First-principles data

Crystal	Space group	System	Method	Remark	a-axis lattice thermal conductivity of a single 100 nm grain [W/mK]	κL along b in a single 100 nm grain [W/mK]	Lattice thermal conductivity κL of an individual 100 nm crystallite along the c axis [W/mK]
Bi2NdO4I	P4/mmm, tetragonal	at 600 K	DFT (r2SCAN)	-	3.0	3.0	0.58
Mg2ZnSe2S	Cmc21	at 300 K	DFT (r2SCAN)	-	4.5	4.8	5.4
SrCuCrS3	Cmcm	at 300 K	DFT (r2SCAN)	-	4.4	1.9	2.1
NbGdO4	P2/c, monoclinic	at 600 K	DFT (r2SCAN)	-	2.8	2.5	3.1
alpha-Rb2Te	-	at 300 K	r2SCAN+rVV10	-	0.41	0.38	0.44
HfYSbO6	P-31c, trigonal	at 300 K	DFT (r2SCAN)	-	5.3	5.3	4.3
ordered Mg0.75Zn0.25V2O4	C2, monoclinic	at 600 K	r2SCAN+U	-	6.2	6.5	6.1
PdNb2Se2S4	C2/m, monoclinic	at 600 K	r2SCAN+rVV10	-	0.73	9.2	3.3
KCuCO3F	Pmc2_1, orthorhombic	at 300 K	DFT (r2SCAN)	-	2.1	0.98	1.5
MnSbSe4	C2/m, monoclinic	at 600 K	r2SCAN+rVV10	metallic, and in good metals electrons carry most of the heat; the lattice part leaves out scattering by electrons, so may be too high	0.47	4.1	3.2
Li3GdSb2	P-3m1	at 300 K	DFT (r2SCAN)	-	3.5	3.5	2.5
stannite-type SnMgCu2Se4	-	at 300 K	DFT (r2SCAN)	-	2.2	2.2	1.6